Calculated properties

r²SCAN run on O7SrV2Zn [P2_1/c] finished: electron–LO-phonon coupling constant α_e = 4.77, stabilisation energy of the electron polaron = 279 meV, polaronic electron mass = 12 mₑ, dimensionless Fröhlich hole–phonon coupling constant = 7.05, average ħω_LO = 54 meV
r²SCAN run on Rb2KHoF6 [P21/c] finished: electron–LO-phonon coupling constant α_e = 5.85, dimensionless Fröhlich hole–phonon coupling constant = 38.1, average ħω_LO = 31 meV
r²SCAN run on BBrMg2N2 [C2/c] finished: electron–LO-phonon coupling constant α_e = 1.98, stabilisation energy of the electron polaron = 87 meV, polaronic electron mass = 0.51 mₑ, dimensionless Fröhlich hole–phonon coupling constant = 4.74, stabilisation energy of the hole polaron = 218 meV, average ħω_LO = 43 meV
r²SCAN run on ordered BeSn0.5Si0.5P2 [I-4] finished: electron–LO-phonon coupling constant α_e = 0.166, stabilisation energy of the electron polaron = 8.2 meV, polaronic electron mass = 0.35 mₑ, dimensionless Fröhlich hole–phonon coupling constant = 0.169, stabilisation energy of the hole polaron = 8.3 meV, polaronic hole mass = 0.34 mₑ